Computed values

PBEsol predicts that Co3Si (space group Pmmn) has a unit cell volume of 82.27 Å³ and a number of atoms in the cell of 8.

r²SCAN predicts that CaGaAl (space group P-6m2) has a conventional cell volume of 68.34 Å³, a number of formula units Z of 1 and a volume per atom of 22.78 Å³.

PET-OMat-S (machine-learned potential) predicts that MnFe2Ni (space group C2/m) has a volume of the unit cell (8 atoms) of 89.97 Å³.

r²SCAN gives WMoN4 (space group P2_12_12_1) a volume of the unit cell of 289.0 Å³, a number of formula units Z of 4 and a volume per atom of 12.04 Å³.

PBEsol predicts that BaCdF2Cl2 (space group R-3m) has a unit-cell volume (hexagonal axes) of 431.2 Å³, a number of atoms in the cell of 18 and a volume per atom of 23.96 Å³.

r²SCAN gives Sc3Zn2Ga (space group P-3m1) a conventional cell volume (6 atoms) of 111.0 Å³.

PBEsol predicts that CaGa2Al2 (space group C2/m) has a volume of the conventional unit cell of 407.7 Å³ and a number of formula units Z of 4.

r²SCAN gives ScPdHg2 (space group Fm-3m) a cell volume of 302.2 Å³ and a number of formula units Z of 4.